Calculated properties

Formula; Symmetry; Theory; Remark; Cross-section at the first peak of the O K edge by the Bethe-Salpeter equation [Mb]
orthorhombic lanthanum titanium oxide La₂Ti₂O₇; Cmc2₁; the Bethe-Salpeter equation for an X-ray absorption spectrum (on r2SCAN's bands); at one of O's 7 sites; 1.45